Computed values

Hg(HF2)2 [Fddd]
functional: r2SCAN meta-GGA
average volume of mercury atoms by Bader partitioning: 16.6 Å3
average volume of hydrogen atoms by Bader partitioning: 0.9 Å3
average volume of fluorine atoms by Bader partitioning: 14.5 Å3

SrIrV2O8 [P-3m1]
functional: r2SCAN meta-GGA
average volume of strontium atoms by Bader partitioning: 17.6 Å3
average volume of iridium atoms by Bader partitioning: 11.9 Å3
average volume of vanadium atoms by Bader partitioning: 7.7 Å3
average volume of oxygen atoms by Bader partitioning: 16.0 Å3

CsKHgF6 [P3m1]
functional: r2SCAN meta-GGA
average volume of cesium atoms by Bader partitioning: 30.8 Å3
average volume of potassium atoms by Bader partitioning: 21.1 Å3
average volume of mercury atoms by Bader partitioning: 14.1 Å3
average volume of fluorine atoms by Bader partitioning: 15.7 Å3

Ba4LaBi3O12 [Im-3m]
functional: r2SCAN meta-GGA
average volume of barium atoms by Bader partitioning: 25.1 Å3
average volume of lanthanum atoms by Bader partitioning: 16.7 Å3
average volume of bismuth atoms by Bader partitioning: 13.7 Å3
average volume of oxygen atoms by Bader partitioning: 15.2 Å3

AcIrSbO [P4/nmm]
functional: r2SCAN meta-GGA
average volume of actinium atoms by Bader partitioning: 23.0 Å3
average volume of iridium atoms by Bader partitioning: 22.8 Å3
average volume of antimony atoms by Bader partitioning: 25.6 Å3
average volume of oxygen atoms by Bader partitioning: 14.4 Å3

NaMgIrH4 [P2_1/m]
functional: r2SCAN meta-GGA
average volume of sodium atoms by Bader partitioning: 9.4 Å3
average volume of magnesium atoms by Bader partitioning: 5.8 Å3
average volume of iridium atoms by Bader partitioning: 23.6 Å3
average volume of hydrogen atoms by Bader partitioning: 9.6 Å3

YPd4ZnAl2 [R-3m]
functional: r2SCAN meta-GGA
average volume of yttrium atoms by Bader partitioning: 15.6 Å3
average volume of palladium atoms by Bader partitioning: 22.6 Å3
average volume of zinc atoms by Bader partitioning: 10.7 Å3
average volume of aluminum atoms by Bader partitioning: 8.1 Å3

MgMnAu6 [C2/m]
functional: r2SCAN meta-GGA
average volume of magnesium atoms by Bader partitioning: 5.6 Å3
average volume of manganese atoms by Bader partitioning: 11.2 Å3
average volume of gold atoms by Bader partitioning: 20.0 Å3

La4Ni3Sb8 [I-42m]
functional: r²SCAN+rVV10
average volume of lanthanum atoms by Bader partitioning: 22.7 Å3
average volume of nickel atoms by Bader partitioning: 14.8 Å3
average volume of antimony atoms by Bader partitioning: 31.3 Å3

FeSb2O3Br2 [P-1]
functional: r²SCAN+U+rVV10
average volume of iron atoms by Bader partitioning: 10.7 Å3
average volume of antimony atoms by Bader partitioning: 21.9 Å3
average volume of oxygen atoms by Bader partitioning: 13.3 Å3
average volume of bromine atoms by Bader partitioning: 35.0 Å3

PbMn5Cl12 [C2/m]
functional: r²SCAN+U+rVV10
average volume of lead atoms by Bader partitioning: 22.9 Å3
average volume of manganese atoms by Bader partitioning: 11.5 Å3
average volume of chlorine atoms by Bader partitioning: 29.3 Å3

HoMnSi [Pnma]
functional: r2SCAN meta-GGA
average volume of holmium atoms by Bader partitioning: 16.6 Å3
average volume of manganese atoms by Bader partitioning: 15.7 Å3
average volume of silicon atoms by Bader partitioning: 24.0 Å3